## hexagonal Ni3C (space group P6322, no. 182)
PBEsol results
conventional cell volume: 75.78 Å³
number of formula units Z: 2
volume per atom: 9.472 Å³

## orthorhombic Th2CoN3 (space group Immm, no. 71)
PBEsol results
volume of the conventional unit cell: 164.4 Å³
number of atoms in the cell: 12
volume per atom: 13.70 Å³

## trigonal Pd2PtIn3 (space group P-3m1, no. 164)
PBEsol results
unit cell volume (6 atoms): 103.5 Å³

## cubic K3TaSe4 (space group I-43m, no. 217)
r2SCAN+rVV10 results
cell volume (16 atoms): 501.6 Å³
volume per atom: 31.35 Å³

## rhombohedral CdCN2 (space group R-3m, no. 166)
r2SCAN results
unit cell volume (hexagonal axes, 12 atoms): 159.7 Å³
volume per atom: 13.31 Å³

## orthorhombic CdMn2O5 (space group Cmcm, no. 63)
PBE+U results
cell volume V: 396.8 Å³
number of formula units Z: 4
volume per atom: 12.40 Å³

## tetragonal Hf2CrIn (space group P4/mmm, no. 123)
HSE06 results
unit cell volume (4 atoms): 76.45 Å³

## Cu3NbS3Se (space group R3m)
PBEsol results
volume of the unit cell (hexagonal axes): 488.9 Å³
number of atoms in the cell: 24